First-principles data

crystal, space group, theory, hull distance [meV atom⁻¹], atomization energy per atom [eV per atom], electronic density of states at the Fermi level N(EF) [per eV per atom], unrenormalized Sommerfeld coefficient γ0 [mJ/(mol K²)], volumetric mass density [g/cc]
NiCa4, No. 72, r2SCAN, 69, 2.58, 0.74, 8.75, 2.16